[PET-OMat-S (machine-learned potential)] intermetallic Fe2Co3Pt [P-3m1, trigonal]: unit cell volume (6 atoms) = 72.87 Å³
[LDA] In4TeSeS2 [P3m1]: unit-cell volume = 220.5 Å³, number of atoms in the cell = 8
[r2SCANh] Cu16B16PoSe16S15 [P1, triclinic]: conventional cell volume (64 atoms) = 1004 Å³
[BLYP] RbCl (rubidium chloride) [P6_3/mmc, hexagonal]: unit cell volume = 158.8 Å³, number of atoms in the cell = 4
[B3LYP] Mn3Si (manganese silicide) [Fm-3m, cubic]: unit cell volume (16 atoms) = 235.5 Å³
[r2SCAN+U] Fe11Ti(PO4)8 [P-1, triclinic]: cell volume (Z = 1) = 610.0 Å³
[GGA-PBEsol] intermetallic FeRhPt4 [Amm2, orthorhombic]: unit cell volume (Z = 2) = 172.3 Å³
[MS2] body-centered cubic Li: volume of the conventional unit cell = 40.34 Å³, number of atoms in the cell = 2
[GGA-PBE] zincblende GaP [F-43m, cubic]: cell volume (Z = 4) = 166.7 Å³
[r²SCAN] D022 NbAl3 [I4/mmm, tetragonal]: unit cell volume (8 atoms) = 125.7 Å³, volume per atom = 15.71 Å³
[GGA-PBEsol] Be2SnZn2Se5 (beryllium tin zinc selenide) [Imm2, orthorhombic]: unit cell volume = 432.9 Å³, number of atoms in the cell = 20, volume per atom = 21.65 Å³
[r²SCAN] Cu2Pt4SiB2S10 [Pmna, orthorhombic]: unit cell volume (76 atoms) = 1309 Å³
[GGA-PBEsol] SrThF6 (strontium thorium fluoride) [Fm-3m, cubic]: volume of the unit cell = 794.1 Å³, number of formula units Z = 4, volume per atom = 24.81 Å³
[r2SCAN+D4] C6H2B2Cl2Se4 [P-1, triclinic]: unit cell volume = 309.1 Å³, number of atoms in the cell = 16, volume per atom = 19.32 Å³
[GGA-PBEsol] intermetallic Ta8Cr [I4/mmm, tetragonal]: volume of the unit cell (Z = 2) = 305.6 Å³, volume per atom = 16.98 Å³
[r2SCAN+U] MnCr2V3(PO4)6 [P1, triclinic]: unit-cell volume = 424.4 Å³, number of atoms in the cell = 36
[r²SCAN] K3Cr(O2)4 [I-42m]: conventional cell volume (24 atoms) = 338.6 Å³
[r²SCAN] Ga3Al5Sb8 [R3m]: unit cell volume (hexagonal axes, 48 atoms) = 1404 Å³
[r²SCAN] LiVMoO6 (lithium vanadium molybdenum oxide) [Cm, monoclinic]: unit-cell volume = 209.3 Å³, number of atoms in the cell = 18, volume per atom = 11.63 Å³
[r2SCAN+U] GdTiTaO6 (gadolinium titanium tantalum oxide) [Pna2_1, orthorhombic]: unit cell volume = 429.5 Å³, number of atoms in the cell = 36
[GGA-PBEsol] HgCd4STe4 [R3m, rhombohedral]: unit cell volume (hexagonal axes) = 967.0 Å³, number of formula units Z = 3
[CHGNet 0.3.0+D3(BJ) (machine-learned potential)] C4Cl3CoO4Si [R3, rhombohedral]: volume of the unit cell (hexagonal axes, Z = 3) = 734.5 Å³
[BEEF-vdW] Ru7Co [R-3m] (remark: doubtful): unit cell volume (hexagonal axes, Z = 3) = 336.9 Å³, volume per atom = 14.04 Å³
[r2SCAN+U] FrFe2Cl7 [Pnma]: cell volume (Z = 4) = 1165 Å³